When Sc5Ru3 (P4/mmm) is calculated with r2SCAN, the imaginary part of the interband dielectric function at 3 eV is 14 and the imaginary part of the interband dielectric function at 5 eV is 11.